Ge-I, Sn_Ge-C_Ge associate
functional: r2SCAN
lowest energy found relative to the nearest pair (charge 0, 4.01 Å apart): 0.27 eV
lowest energy found relative to the nearest pair (charge 0, 4.71 Å apart): 0.37 eV
lowest energy found relative to the nearest pair (charge 0, 5.68 Å apart): 0.33 eV

wurtzite GaN (P63mc), Ge on Ga's site next to S on N's site
functional: r2SCAN
lowest energy found relative to the nearest pair (charge +2, 3.23 Å apart): -0.22 eV
lowest energy found relative to the nearest pair (charge +2, 3.73 Å apart): -0.34 eV
lowest energy found relative to the nearest pair (charge +2, 3.74 Å apart): -0.36 eV
lowest energy found relative to the nearest pair (charge +2, 4.54 Å apart): -0.42 eV